Computed values

| compound | space group | theory | result |
|---|---|---|---|
| vacancy-ordered double perovskite Cs2SnBr6 | Fm-3m | DFT (r2SCAN) | unit cell volume (36 atoms) 1324 Å³ |
| Ca2AsH | P4/nmm | DFT-PBEsol | unit cell volume 155.2 Å³; number of formula units Z 2 |
| Hf2Cr3Fe | R-3m | MACE-MPA-0 (machine-learned potential) | unit cell volume (hexagonal axes, Z = 3) 267.1 Å³ |
| BaSrSn2Te4 | P2/m | WC | volume of the unit cell 285.3 Å³; number of atoms in the cell 8; volume per atom 35.66 Å³ |
| InBa2NbO6 | P4/mmm | SevenNet-0 (machine-learned potential) | unit cell volume 150.1 Å³; number of formula units Z 1 |
| wolframite-type MnMoO4 | - | DFT (r2SCAN) | volume of the conventional unit cell (Z = 2) 134.0 Å³; volume per atom 11.17 Å³ |
| Cs2SiAs2 | Ibam | DFT-PBEsol | unit-cell volume (20 atoms) 697.5 Å³; volume per atom 34.87 Å³ |
| Ni2Pt5Zn | Pbam | DFT (r2SCAN) | cell volume (16 atoms) 224.0 Å³; volume per atom 14.00 Å³ |